DFT results

monoclinic LiTaO3 (No. 12) / PBEsol / volume of the unit cell (Z = 4): 238.8 Å³